Simulation summary

## Ag2FeInO4 (P-3m1)
HSE06 hybrid DFT results
theoretical electronic band gap: 1.94 eV

## SrMo2O4(AsO4)2 (P21/c), electrons
r2SCAN + spin-orbit coupling results
thermoelectric power at 300 K and a carrier density of 1e+18 cm⁻³: -687 μV K⁻¹
thermoelectric power at 300 K and a carrier density of 1e+19 cm⁻³: -489 μV K⁻¹
thermoelectric power at 300 K and a carrier density of 1e+20 cm⁻³: -292 μV K⁻¹
thermoelectric power at 300 K and a carrier density of 1e+21 cm⁻³: -113 μV K⁻¹

## HgCdTe2(112) [zincblende (110)]/BeSe(110)
r2SCAN+rVV10 results
W_sep: 0.17 J m-2
d_min (film–substrate): 2.59 Å
interface dipole (ID): -0.36 eV

## RbFePaO5 (C2/c)
r2SCAN+U results
average volume per atom: 17.2 A^3/atom

## Lu3GaN (Pm-3m)
r2SCAN meta-GGA results
G: 82 GPa
E-modulus: 196 GPa

## Sr2ErMoO6 (P21/c)
r2SCAN+U and HSE06 results
wavenumber of the highest-lying longitudinal polar phonon: 736 cm-1

## InSe(0001) [P-6m2] covered by FeCo(110)
r2SCAN+rVV10 with HSE06 band edges results
remark: this method failed a lab check: a barrier's change between two metals on one substrate
Schottky barrier Φn: 0.58 eV
Schottky barrier Φp: 0.53 eV

## CuZnIrO4 (Imma)
r2SCAN+U results
EFG tensor eigenvalue Vzz for Cu: -12.9 ×10²¹ V/m²
Cu-site field-gradient asymmetry parameter: 0.01
absolute value of eQV_zz/h at the copper nucleus: 68.7 MHz
highest pure quadrupole resonance frequency of copper: 34.3 MHz
EFG tensor eigenvalue Vzz for Zn: -1.29 ×10²¹ V/m²
Zn-site field-gradient asymmetry parameter: 0.23

## Co3Pd4Ni (Pmm2), under uniaxial strain of -1% in the [010] direction
PBEsol+DMFT results
largest paramagnetic-state d-shell local moment at long times: 1.736 μ_B
largest instantaneous d-shell moment m_inst: 1.939 μ_B

## Cu(111)–TiS3 monolayer interface
r2SCAN+rVV10 with HSE06 band edges results
remark: the sheet didn't stay whole; this method failed a lab check: a barrier's change between two contacts, against spectra
Schottky barrier Φn: 0.267 eV
Schottky barrier Φp: 0.848 eV

## LaMn4Sb12 (Im-3)
r2SCAN meta-GGA results
average volume per atom: 25.8 A^3/atom

## cuspidine (Ca4Si2O7F2)
r2SCAN with HSE06 band edges results
remark: only lower bounds
n-type doping limit below the CBM: 1.02 eV

## Ta2NbSi (Ama2), (010) biaxial strain, ε = -1%
r2SCAN+rVV10 results
average volume per atom: 16.3 A^3/atom

## Hf2N (Pnnm)
r2SCAN meta-GGA results
ρλ figure of merit along the worst transport axis: 23.3 ×10⁻¹⁶ Ω m²

## CaAl4O7 (C2/c), at 600 K
r2SCAN meta-GGA results
phononic part of the thermal conductivity for heat flow along the crystallographic a axis: 4.6 W/m-K
LTC along the b-axis: 4.3 W/m-K
phonon thermal conductivity parallel to c: 6.3 W/m-K

## AuS (C2/m), electrons
r2SCAN + spin-orbit coupling results
remark: The undoped crystal's own electrons and holes change the coefficient by 10 μV/K or more up to 10¹⁸ per cm³ at 600 K and up to 10¹⁹ at 900 K, and the second set's often at heavier doping and lower temperature too. Those values hang on the gap, and on giving electrons and holes the same relaxation time. r2SCAN usually makes a gap too narrow. HSE06 gives these bands a gap of 1.00 eV
thermoelectric power at 900 K and a carrier density of 1e+18 cm⁻³: -190 μV K⁻¹
thermoelectric power at 900 K and a carrier density of 1e+19 cm⁻³: -331 μV K⁻¹
thermoelectric power at 900 K and a carrier density of 1e+20 cm⁻³: -237 μV K⁻¹
thermoelectric power at 900 K and a carrier density of 1e+21 cm⁻³: -84 μV K⁻¹

## MgFe6Ge6 (P6/mmm)
r2SCAN meta-GGA results
optical reflectivity R at 450 nm: 48 %
optical reflectivity R at 550 nm: 49 %
optical reflectivity R at 633 nm: 53 %
optical reflectivity R at 650 nm: 53 %

## CdInPuBr6 (P-31c)
r2SCAN+rVV10 results
energy above the convex hull: 51 meV atom⁻¹
cohesive energy of the solid: 3.17 eV/atom
density ρ: 5.01 g/cm^3
ΔHf (incl. SOC): -1.308 eV/atom

## ZrTa2Ga2 (P4/mbm)
r2SCAN meta-GGA results
unscreened free-carrier plasma energy ħω_p: 4.36 eV
lowest unscreened intraband plasma energy over electric-field directions: 3.39 eV
lowest plasmon energy: 18.94 eV
fraction of incident sunlight absorbed by an opaque specimen: 47 %
T_vis of a 10 nm film: 28 %
hyperbolic spectral bandwidth Δ(ħω): 0.00 eV

## Cs2NaAmI6 (Fm-3m)
r2SCAN+rVV10 results
electron density-of-states effective mass: 1.7 m0
effective density of states at the conduction band edge at 300 K: 5.4e+19 cm^-3
separation between the lowest conduction band and the next one of the same spin: 3.24 eV
absolute energy difference between the majority- and minority-spin conduction band edges: 2.84 eV
hole effective mass mp*: 2.1 m0
density of states effective mass of holes: 3.7 m0

## Y6NiS4 (Cmcm)
r2SCAN meta-GGA results
EFG tensor eigenvalue Vzz for Ni: 5.06 ×10²¹ V/m²
Ni-site field-gradient asymmetry parameter: 0.88
absolute value of eQV_zz/h at the nickel nucleus: 19.8 MHz
highest pure quadrupole resonance frequency of nickel: 11.1 MHz

## BaZrO3 (R-3c), interstitial Zr
HSE06 hybrid DFT results
(1-/0) CTL above the VBM: 4.36 eV
(1-/0) CTL below the CBM: 0.34 eV

## CuGaCl4 (P-42c), electrons
HSE06 + spin-orbit coupling results
thermoelectric power at 600 K and a carrier density of 1e+18 cm⁻³: -494 μV K⁻¹
thermoelectric power at 600 K and a carrier density of 1e+19 cm⁻³: -298 μV K⁻¹
thermoelectric power at 600 K and a carrier density of 1e+20 cm⁻³: -125 μV K⁻¹

## Pd6AgGe (P4/mmm)
r2SCAN meta-GGA results
Pd 4d electron count per atom (filled states): 9.3
DOS-weighted average of E − EF over occupied Pd 4d states: -2.58 eV
Ag 4d electron count per atom (filled states): 9.8
DOS-weighted average of E − EF over occupied Ag 4d states: -4.33 eV
Ge 4s electron count per atom (filled states): 1.5
DOS-weighted average of E − EF over occupied Ge 4s states: -9.01 eV